DFT results

- NaAsSe2 (#9): r2SCAN+rVV10 magnetic moment 0.00 μB per formula unit
- SrKP (#129): PBE magnetic moment 0.00 μB per formula unit
- LiCs2Br3 (#47): r2SCAN+rVV10 magnetic moment 0.00 μB per formula unit
- GaSiS (#166): r2SCAN+D4 magnetic moment 0.00 μB per formula unit